Simulation summary

1. Ca2ScTaO6 (R-3): r²SCAN+D3(BJ)-ATM (remark: without LO-TO splitting) top zone-centre optical mode 840 cm⁻¹
2. TiSe2 (P63mc): r²SCAN+D3(BJ) (remark: without LO-TO splitting) top zone-centre optical mode 319 cm⁻¹
3. AgAlSSe (Pm): rVV10 (remark: without LO-TO splitting) top zone-centre optical mode 451 cm⁻¹
4. ZnPo (F-43m): r²SCAN+rVV10 (remark: without LO-TO splitting) top zone-centre optical mode 162 cm⁻¹
5. ScNb2Mn3 (P4/mmm): PET-OMat-S (machine-learned potential) (remark: without LO-TO splitting) top zone-centre optical mode 254 cm⁻¹
6. TiVW2 (Cmmm): DFT-PBEsol (remark: without LO-TO splitting) top zone-centre optical mode 257 cm⁻¹
7. ZnAc2O4 (I4/mmm): DFT-r2SCAN (remark: without LO-TO splitting) top zone-centre optical mode 603 cm⁻¹
8. KLi2P (R-3m): DFT-PBEsol (remark: without LO-TO splitting) top zone-centre optical mode 462 cm⁻¹
9. Hf2S3 (R-3m): rVV10 (remark: without LO-TO splitting) top zone-centre optical mode 346 cm⁻¹
10. Ca(HSeO3)2·H2O (P-1): DFT-r2SCAN (remark: without LO-TO splitting) top zone-centre optical mode 3473 cm⁻¹
11. ZnIrF6 (R-3): DFT-r2SCAN (remark: without LO-TO splitting) top zone-centre optical mode 637 cm⁻¹
12. MoSi2-type Ti2Pd (I4/mmm), +1.5% biaxial strain in the (110) plane, other dimensions held: DFT-PBEsol (remark: without LO-TO splitting) top zone-centre optical mode 305 cm⁻¹
13. Ge4SSeTe2 (R3m): PET-MAD-S 1.6 (machine-learned potential) (remark: without LO-TO splitting) top zone-centre optical mode 243 cm⁻¹
14. NbVO4 (P21/c): r²SCAN+U (remark: without LO-TO splitting) top zone-centre optical mode 811 cm⁻¹
15. W2MoSe4S2 (P3m1): r²SCAN+rVV10 (remark: without LO-TO splitting) top zone-centre optical mode 425 cm⁻¹
16. PbSn4S5 (I4): MACE-MPA-0 (machine-learned potential) (remark: without LO-TO splitting) top zone-centre optical mode 206 cm⁻¹